r2SCAN predicts that Sr-celsian (SrAl₂Si₂O₈) (#15) has a unit-cell volume (104 atoms) of 1408 Å³.